Simulation summary

Crystal	Symmetry	Theory	Result
LaRh	Cmcm	PET-MAD (a learned potential that was trained on r2SCAN), at its own relaxed structure and not DFT's	unit cell volume (Z = 4) 183.4 Å³; volume per atom 22.93 Å³
Ni2H	R-3m	optB88-vdW	conventional cell volume (hexagonal axes) 71.19 Å³; number of formula units Z 3
SiGe	I-4m2	GGA-PBEsol	unit-cell volume (4 atoms) 66.76 Å³
Pb3Zn3STe5	P3m1	GGA-PBEsol	unit cell volume (Z = 1) 404.5 Å³
B2NP	C2/m	rev-vdW-DF2	unit cell volume (16 atoms) 195.1 Å³
Ba3Nb2TiO9	P-3m1	GAM	conventional cell volume 209.2 Å³; number of formula units Z 1
AuSbTe2	P3m1	GGA-PBEsol	volume of the unit cell 138.3 Å³; number of formula units Z 1; volume per atom 34.58 Å³
ThPb	Fm-3m	GGA-PBE	cell volume V 273.0 Å³; number of formula units Z 4
Zr6RuSb2	P-62m	r²SCAN	unit cell volume 195.9 Å³; number of atoms in the cell 9; volume per atom 21.77 Å³
ScB3O6	C2	r2SCANh	cell volume V (20 atoms) 228.4 Å³
KNa3Th2P4	P-3m1	r2SCAN+rVV10	conventional cell volume 253.5 Å³; number of atoms in the cell 10; volume per atom 25.35 Å³
KAc2NbO6	C2/m	r²SCAN	cell volume (Z = 4) 678.4 Å³
Eu4Cl5F3	P-43m	GGA-PBEsol	cell volume 273.2 Å³; number of formula units Z 1
CsBiSTe	R3m	r²SCAN	cell volume (hexagonal axes) 429.4 Å³; number of formula units Z 3
ordered Hg0.5Zn0.5Te	R3m	GGA-PBE	unit cell volume (hexagonal axes, 24 atoms) 795.1 Å³
Zr2SiGeO8	I-4	rigid-ion Morse (force field)	unit cell volume 246.0 Å³; number of formula units Z 2
CdTiN2	R-3m	PET-OMat-S (machine-learned potential)	unit-cell volume (hexagonal axes, 12 atoms) 139.0 Å³
Pd2AuAl	P4/mmm	r²SCAN	cell volume V (Z = 1) 60.61 Å³; volume per atom 15.15 Å³
TiNi14Al	P4/mmm	r²SCAN	cell volume (16 atoms) 173.9 Å³; volume per atom 10.87 Å³
Hf3Nb2C4	C2/m	PET-MAD-S 1.6 (machine-learned potential)	unit-cell volume 237.3 Å³; number of atoms in the cell 18; volume per atom 13.18 Å³
K2SF4Cl2	I4/m	GGA-PBEsol	conventional cell volume 386.9 Å³; number of atoms in the cell 18
Zr3TiN4	Pm-3m	GGA-PBEsol	cell volume V 90.35 Å³; number of formula units Z 1; volume per atom 11.29 Å³
Br	Fm-3m	r2SCAN+D3	volume of the unit cell 101.2 Å³; number of atoms in the cell 4
CaMnO2	R-3m	r²SCAN	cell volume (hexagonal axes, 12 atoms) 146.0 Å³